DFT results

r2SCAN+U gives Li2Fe2(SO4)2F3 (P1) (remark: the magnetic order is undecided) a largest atomic moment of 3.99 μB, a magnetisation of 0.06 T and a lead of parallel spins over the best other order of -37.2 meV per magnetic atom. r2SCAN gives Eu2BN2I (R-3m, #166) (remark: the magnetic order is undecided) a largest atomic moment of 6.70 μB, a magnetisation of 1.22 T and a lead of parallel spins over the best other order of 1 meV per magnetic atom. r2SCAN+U predicts that Fe(OH)F2 (I4_122, #98) has a largest atomic moment of 4.07 μB, a magnetisation of 0.00 T and a lead of parallel spins over the best other order of -106 meV per magnetic atom. r2SCAN predicts that Ba2FeSbO6 (R-3m, #166) has a largest atomic moment of 3.94 μB, a magnetisation of 0.00 T and a lead of parallel spins over the best other order of -26 meV per magnetic atom.